Computed values

r²SCAN gives ordered InSb0.125As0.875 (space group No. 216) a MFP below which phonons contribute 50% of κ_lat at 300 K (r²SCAN, BTE) of 324.5 nm and a r2SCAN BTE 4ph share of heat-carrying phonon scattering at T = 300 K of 17.1 %.
r²SCAN predicts that Gd2HfO5 (space group Cmcm) has a MFP below which phonons contribute 50% of κ_lat at 300 K (r²SCAN, BTE) of 50.9 nm and a r2SCAN BTE 4ph share of heat-carrying phonon scattering at T = 300 K of 5.6 %.
r²SCAN gives Al2Si7C7N2 (space group No. 31) a MFP below which phonons contribute 50% of κ_lat at 300 K (r²SCAN, BTE) of 321.8 nm, a lattice contribution to the thermal conductivity at 300 K (directional average, single isotope per element, r2SCAN + BTE) of 292.25 W m⁻¹ K⁻¹ and a r2SCAN BTE 4ph share of heat-carrying phonon scattering at T = 300 K of 1.4 %.
r²SCAN gives Gd7Ni2Te2 (space group Imm2) a MFP below which phonons contribute 50% of κ_lat at 300 K (r²SCAN, BTE) of 21.0 nm and a r2SCAN BTE 4ph share of heat-carrying phonon scattering at T = 300 K of 4.9 %.